At the PBEsol level, the (11-20) surface of InGaNSb (P3m1) (3.9 Å film) shows a surface electron affinity of 3.59 eV.